| Compound | Space group | Functional | Remark | Result |
|---|---|---|---|---|
| Fe2MnLa3C6 | Amm2, No. 38 | DFT-r2SCAN | - | largest local moment 2.74 μB; magnetization 0.00 T; modulus of the electron spin polarization P(EF) 0.00 %; energy gain of the FM state over the most stable alternative spin configuration -22 meV per magnetic atom |
| NaCu3Os4O12 | Im-3 | r2SCAN+U | - | largest local moment 0.91 μB; magnetization 0.00 T; modulus of the electron spin polarization P(EF) 0.00 %; energy gain of the FM state over the most stable alternative spin configuration -22.3 meV per magnetic atom |
| Th4Cr2Ni2Si6CSe2 | I4/mmm | DFT-r2SCAN | the magnetic order is undecided | largest local moment 1.50 μB; magnetization 0.12 T; modulus of the electron spin polarization P(EF) 26 %; energy gain of the FM state over the most stable alternative spin configuration 1 meV per magnetic atom |
| NbGaCoS4 | Pm, No. 6 | r2SCAN+rVV10 | - | largest local moment 2.09 μB; energy gain of the FM state over the most stable alternative spin configuration -145 meV per magnetic atom |
| AlCo4Ge3 | R3, No. 146 | DFT-r2SCAN | - | largest local moment 0.88 μB; magnetization 0.36 T; modulus of the electron spin polarization P(EF) 98 %; energy gain of the FM state over the most stable alternative spin configuration 9 meV per magnetic atom |
| KCo2Se3 | P21/m | DFT-r2SCAN | - | largest local moment 2.14 μB; magnetization 0.00 T; energy gain of the FM state over the most stable alternative spin configuration -36 meV per magnetic atom |
| AlFe7 | I4/mmm, No. 139 | DFT-r2SCAN | - | largest local moment 2.70 μB; magnetization 2.16 T; modulus of the electron spin polarization P(EF) 27 %; energy gain of the FM state over the most stable alternative spin configuration 89 meV per magnetic atom |
| Al2Fe5Si6 | I-4, No. 82 | DFT-r2SCAN | - | largest local moment 0.91 μB; magnetization 0.00 T |
| WMnZn2S6 | P3, No. 143 | r2SCAN+rVV10 | - | largest local moment 2.81 μB; magnetization 0.00 T; modulus of the electron spin polarization P(EF) 0.00 %; energy gain of the FM state over the most stable alternative spin configuration -27 meV per magnetic atom |
| V2CrLi3O6 | C2/m, No. 12 | r2SCAN+U | - | largest local moment 2.41 μB; magnetization 0.00 T; energy gain of the FM state over the most stable alternative spin configuration -56 meV per magnetic atom |
| Ga4Co3Li | Im-3m, No. 229 | DFT-r2SCAN | - | largest local moment 0.92 μB; magnetization 0.00 T; modulus of the electron spin polarization P(EF) 0.00 %; energy gain of the FM state over the most stable alternative spin configuration -5 meV per magnetic atom |
| FeVAs2 | Pmc2_1, No. 26 | DFT-r2SCAN | - | largest local moment 2.59 μB; magnetization 0.00 T; modulus of the electron spin polarization P(EF) 0.00 %; energy gain of the FM state over the most stable alternative spin configuration -38 meV per magnetic atom |
| V4KO8 | I4/m, No. 87 | DFT-HSE06 | - | largest local moment 1.48 μB; magnetization 0.40 T; energy gain of the FM state over the most stable alternative spin configuration 3 meV per magnetic atom |
| dimolybdenum pentoxide | C2/c, No. 15 | r2SCAN+U | - | largest local moment 1.52 μB; magnetization 0.00 T; energy gain of the FM state over the most stable alternative spin configuration -4.1 meV per magnetic atom |
| Sn4CrTi | P6_222, No. 180 | DFT-r2SCAN | - | largest local moment 3.31 μB; magnetization 0.00 T; modulus of the electron spin polarization P(EF) 0.00 %; energy gain of the FM state over the most stable alternative spin configuration -52 meV per magnetic atom |
| UHf4N6 | Cmcm | r2SCAN+rVV10 | - | largest local moment 1.73 μB; magnetization 0.00 T; modulus of the electron spin polarization P(EF) 0.00 %; energy gain of the FM state over the most stable alternative spin configuration -25 meV per magnetic atom |